{"compound": "211 MAX phase Zr₂AlC", "system": "dilute P solute", "method": "DFT (r2SCAN)", "ΔH_sol(P on C site) [eV]": -1.75, "E_sol(P_C) at the solubility limit [eV]": 1.35, "volume change per P atom substituting for C [Å^3]": 10.7}